Simulation summary

Within PBEsol, double perovskite Ca2LaTaO6 is found to have a polycrystalline shear wave velocity of 3.220 km/s and a Debye temperature from elastic constants of 446.9 K.
Within HSE06, Fe2Sn [P-3m1] is found to have a polycrystalline shear wave velocity of 2.135 km/s and a Debye temperature from elastic constants of 284.8 K.